- MoTiZr (space group Imma, No. 74): r2SCAN meta-GGA energy above hull 22 meV/atom, cohesive energy 5.40 eV/atom, states at Fermi level 1.14 per eV per atom, unenhanced Sommerfeld coefficient 8.04 mJ/(mol K²), density 7.04 g/cm³
- carbon dioxide (CO2) (space group P4_2/mnm, No. 136): r2SCAN+rVV10, harmonic (remark: relaxed again to a volume 8% smaller than its try's) ratio of the lowest phonon gap's upper edge to its lower (1 if there is no gap) by r2SCAN 3.46, zero-point energy by r2SCAN 115.5 meV per atom, vibrational entropy at 298 K by r2SCAN 75.9 J/(mol K)